Calculated properties

Formula	Space group	Theory	Magnetic moment per formula unit [μB]
SrWO4	I-42m	DFT (r2SCAN)	0.00
HfLiGe	P4/nmm, #129	DFT (PBE)	0.00
LiMn2FeC	P4/mmm	DFT (r2SCAN)	0.00
Al6Co5Mn	Cmmm, #65	optPBE-vdW	0.95